Simulation summary

Compound & Space group & Functional & Result \\
\hline
Mg₂NiPdO₆ (magnesium nickel palladium oxide) & R3 & DFT-r2SCAN & unit-cell volume (hexagonal axes) 296.5 Å³; number of atoms in the cell 30 \\
CoOsIr2 & P-3m1 & DFT-PBEsol & unit-cell volume 106.1 Å³; number of atoms in the cell 8; volume per atom 13.26 Å³ \\
ZnCd5S4Te2 & P1 & DFT-PBEsol & unit-cell volume 317.3 Å³; number of atoms in the cell 12; volume per atom 26.44 Å³ \\
ordered Hf₀.₇₅Zr₀.₂₅Se₂ & P-3m1 & r2SCAN+rVV10 & unit-cell volume (12 atoms) 303.7 Å³ \\